| compound | symmetry | system | method | CBM depth below vacuum [eV] |
|---|---|---|---|---|
| monoclinic Ge2N2O | Cc, No. 9 | (010) face, thickness t = 10.8 Å | PBEsol | 4.7 |
| rhombohedral GaAlO3 | R3c, No. 161 | (11-20) face, thickness t = 7.3 Å | LDA | 5.1 |